{"compound": "rutile titanium(IV) oxide", "space_group": "No. 136", "system": "F-vacancy pair (F_O–V_Ti)", "method": "HSE06", "remark": "sensitive to the host's soft mode; the host may rearrange around F_O–v_Ti(+1); F_O–v_Ti can rearrange into a lower defect; the host may rearrange around v_Ti(0)", "binding energy (positive if they attract) (F_O(+1) + v_Ti(0) → F_O–v_Ti(+1)) [eV]": 0.32}